DFT results

DFT-r2SCAN predicts that rhombohedral RbGdS2 (R-3m) has an E_f of -2.12 eV atom⁻¹.
DFT-PBEsol gives orthorhombic In3NAs2 (Imm2) (+3% biaxial strain in the (001) plane) a total energy per atom referenced to zero strain of 9.482 meV atom⁻¹ and a mean biaxial stress (tension positive) of 2.189 GPa.